Calculated properties

formula & space group & theory & remark & result \\
\hline
Na2CaZnF6 & Fm-3m & PET-MAD-S 1.6 (machine-learned potential) & - & volume of the unit cell 582.1 Å³; number of formula units Z 4 \\
MoPt$_6$Ni$_5$ & Immm, no. 71 & PET-OMat-S (machine-learned potential) & - & unit cell volume 327.5 Å³; number of formula units Z 2 \\
Hf2TiTaO8 & P2 & CHGNet 0.3.0 (machine-learned potential) & - & unit cell volume (Z = 1) 161.7 Å³ \\
Sc$_5$AsSe$_4$ & Immm, no. 71 & r²SCAN & - & unit-cell volume (20 atoms) 408.0 Å³ \\
TiO(SO4) & Pnma & HSEsol & - & unit-cell volume 375.5 Å³; number of formula units Z 4 \\
Th$_{26}$N$_{27}$ & Fm-3m, no. 225 & r²SCAN & - & volume of the unit cell 3723 Å³; number of formula units Z 4 \\
TaWCo$_4$ & P-3m1, no. 164 & PET-OMat-S (machine-learned potential) & - & cell volume V 148.3 Å³; number of formula units Z 2 \\
Ba$_3$Ag$_2$Ge$_2$Te & R-3m, no. 166 & r²SCAN & - & volume of the conventional unit cell (hexagonal axes) 774.0 Å³; number of formula units Z 3 \\
Cu$_2$CdGeSe$_2$Te$_2$ & Fmm2, no. 42 & r²SCAN & - & unit cell volume (Z = 4) 826.6 Å³; volume per atom 25.83 Å³ \\
FeCoPd$_6$ & P4/mmm, no. 123 & rVV10 & - & volume of the conventional unit cell 119.3 Å³; number of atoms in the cell 8; volume per atom 14.92 Å³ \\
SbOCl & R-3, no. 148 & optB88-vdW & - & unit cell volume (hexagonal axes) 2633 Å³; number of atoms in the cell 108 \\
Hf$_3$MoZn$_2$ & Cmmm, no. 65 & r²SCAN & - & unit-cell volume (24 atoms) 433.2 Å³ \\
InGaO3 & Cm & MACE-MPA-0 (machine-learned potential) & - & unit cell volume 254.1 Å³; number of atoms in the cell 20 \\
YCrN$_2$ & R-3m, no. 166 & r²SCAN+rVV10 & - & unit cell volume (hexagonal axes) 136.4 Å³; number of atoms in the cell 12; volume per atom 11.37 Å³ \\
wurtzite GaAs & - & GFN1-xTB (tight binding) & - & unit cell volume (Z = 2) 96.25 Å³; volume per atom 24.06 Å³ \\
Hf$_2$NbCN$_2$ & P3m1, no. 156 & r²SCAN & - & conventional cell volume (6 atoms) 69.53 Å³ \\
tetragonal MoO$_2$ & - & r²SCAN & - & cell volume V 68.49 Å³; number of atoms in the cell 6 \\
GeSi$_3$C$_3$Sn & Pm, no. 6 & PET-OMAD-S (machine-learned potential) & doubtful: it relaxed to a cell whose proportions differ from the given one's by over 8% & volume of the conventional unit cell 222.3 Å³; number of atoms in the cell 16 \\
Ni2PdTe2 & P21/m & r²SCAN & - & volume of the unit cell (Z = 2) 189.3 Å³ \\
Li2CdSiSe4 & I-4 & vdW-DF-cx & - & unit-cell volume (16 atoms) 389.3 Å³ \\
BaPo & Fm-3m, no. 225 & r²SCAN & - & unit cell volume 373.4 Å³; number of formula units Z 4; volume per atom 46.67 Å³ \\
Ge$_2$ZrTiO$_8$ & Imm2, no. 44 & r²SCAN & - & unit cell volume 252.9 Å³; number of formula units Z 2; volume per atom 10.54 Å³ \\
SiIn & I-4m2, no. 119 & GGA-PBE & - & volume of the conventional unit cell 86.58 Å³; number of formula units Z 2; volume per atom 21.64 Å³ \\
Y2SbAs & P4/mmm & GGA-PBEsol & - & unit cell volume 105.0 Å³; number of formula units Z 1; volume per atom 26.24 Å³ \\